Formula; Symmetry; Case; Functional; Result
Cs3Al2Bi3; P21/m; -; r2SCAN+rVV10; average electron effective mass 0.64 m_0
ordered Mg0.5Hg0.5S; Cm; electron transport; r2SCAN with spin–orbit coupling; "largest ratio of power factor to scattering time at 300 K 1.8 ×10¹⁰ W/(m K² s); largest ratio of power factor to scattering time at 600 K 4.9 ×10¹⁰ W/(m K² s); largest ratio of power factor to scattering time at 900 K 8.7 ×10¹⁰ W/(m K² s)"
LaCuSn3; Cmmm; -; r²SCAN; DOS(EF) (with SOC) 0.34 per eV per atom
Ni2TiSiO6; P6322; -; r2SCAN+U; ΔEf -2.2 eV per atom
BaMgSbF; P4/nmm; -; r2SCAN+rVV10; "slope of Eg versus pressure -4.6 meV/GPa; calculated change in band gap per unit volumetric strain 0.20 eV; calculated direct-gap volume deformation potential aV 0.20 eV; K 43.1 GPa"
Hf2ZrTaN4; P3m1; -; mBEEF; density of states within about 0.2 eV of the Fermi energy 0.331 states/eV per atom
BaNiIrSi2; I-4m2; -; r²SCAN; "elastic constant C11 142 GPa; elastic constant C12 32.1 GPa; elastic constant C13 61.4 GPa; elastic constant C33 77.6 GPa; elastic constant C44 49.0 GPa; elastic constant C66 35.7 GPa"
LaInPO; R-3m; -; r²SCAN; compression modulus 82 GPa